Computed values

MgScCu [P-62m] by DFT (PBEsol) => density of states within about 0.2 eV of the Fermi energy 0.936 states/eV per atom
YMoN3 [#15], neutral N vacancy defect (VN), nitrogen-rich environment by r2SCAN meta-GGA => defect formation enthalpy ΔH_f 2.65 eV
americium [#225] by r2SCAN meta-GGA => ΔE_f -0.01 eV/atom
BaCdSnO4 [Pmc21] by MACE-MPA-0 (machine-learned potential) => bulk modulus B 67 GPa
wurtzite AlN [P63mc], C on N's site next to Ti on Al's site by PBE0 => binding energy for (C_N-Ti_Al)^{•} from C_N^{×} + Ti_Al^{•} (> 0 is attractive) 0.21 eV, binding energy for (C_N-Ti_Al)^{×} from C_N′ + Ti_Al^{•} (> 0 is attractive) 1.22 eV, binding energy for (C_N-Ti_Al)′ from C_N′ + Ti_Al^{×} (> 0 is attractive) 0.08 eV
Fr2LiPuI6 [Fm-3m] by r2SCAN+U => distance to the convex hull 0.0 meV per atom, density 5.36 g/cm³
MnTa2Se4 [C2/m], at 600 K by r2SCAN meta-GGA => 50% thermal conductivity accumulation frequency at 100 nm grain size 55 1/cm, 90% thermal conductivity accumulation frequency at 100 nm grain size 153 1/cm
indium gallium zinc oxide [#160], As on the Ga site (AsGa), under the most favorable growth conditions for the defect by r2SCAN with HSE06 band edges => formation energy at the VBM for charge state +2 -3.09 eV